compound & symmetry & system & functional & remark & result \\
\hline
LiSr₃Be₃(BO₃)₃F₄ & R3m & T/K = 300 & r2SCAN & - & phonon thermal conductivity in the a direction inside one 100 nm grain 1.7 W/(m K); b-axis κph within one 100 nm crystallite 1.7 W/(m K); κL along c in a single 100 nm grain 1.4 W/(m K) \\
CaS₂O₇ (calcium pyrosulfate) & P1̄ & conduction electrons & HSE06 with spin–orbit coupling & - & thermopower at 900 K for a doping level of 1e+18 cm⁻³ -578 uV/K; thermopower at 900 K for a doping level of 1e+19 cm⁻³ -381 uV/K; thermopower at 900 K for a doping level of 1e+20 cm⁻³ -193 uV/K; thermopower at 900 K for a doping level of 1e+21 cm⁻³ -47 uV/K \\
Pb₂Cd₃SnSe₆ & P3m1 & - & HSE06 & - & absorption edge at α = 10 μm⁻¹ 1.498 eV; spectral reflectance at 589 nm 45.44 %; n(589 nm) 4.676; optical extinction coefficient at a wavelength of 589 nm 1.436; n(193 nm) 1.103; optical extinction coefficient at a wavelength of 193 nm 1.576 \\
Cu₂ZrP₂ & P3̄m1 & uniaxial strain ∥ [0001]: +4.5% & PET-OMat-S (machine-learned potential) & - & min. optical phonon freq. at Γ (imag. as negative) 104.8 cm^-1 \\
a-Si₂₂.₅Ca₂₁.₆O₃₄.₁N₂₁.₈ & - & - & r²SCAN+rVV10 & a learned potential made the glass; this method failed its lab check; its conductivities tend to be low & κAF(300 K) 0.914 W/(m K); 300 K thermal diffusivity 0.434 mm²/s \\
NaAuO₂ (sodium aurate) & Cmcm & hole transport & HSE06 with spin–orbit coupling & - & thermopower at 600 K for a doping level of 1e+18 cm⁻³ 745 uV/K; thermopower at 600 K for a doping level of 1e+19 cm⁻³ 547 uV/K; thermopower at 600 K for a doping level of 1e+20 cm⁻³ 352 uV/K; thermopower at 600 K for a doping level of 1e+21 cm⁻³ 177 uV/K \\
BaCrThN₄ & P2₁/m & - & r²SCAN shifted to the HSE06 gap & - & refractive index extrapolated to infinite wavelength 2.51; high-frequency dielectric constant ε∞ 6.28; n(589 nm) 2.68; long-wavelength birefringence 0.197; optical birefringence at 589 nm 0.252; constringence 10 \\
Cs₂KAlH₆ & Fm3̄m & - & PET-OMAD-S (machine-learned potential) & - & bulk modulus B 22 GPa \\